Simulation summary

We ran HSE06 on Ga₃In₂P₄Sb (R3m) and found that its unit cell volume (hexagonal axes) is 724.7 Å³, its number of formula units Z is 3 and its volume per atom is 24.16 Å³.
We ran MACE-MPA-0 (machine-learned potential) on Cd₅Se₄Te (I4̄m2) and found that its unit cell volume (20 atoms) is 630.0 Å³.
We ran HSE06 on AuGeBi (P3m1) and found that its volume of the unit cell is 71.00 Å³ and its number of formula units Z is 1.
When KCuPdSe5 (P21/m) is calculated with r²SCAN, the volume of the unit cell is 398.9 Å³ and the number of formula units Z is 2.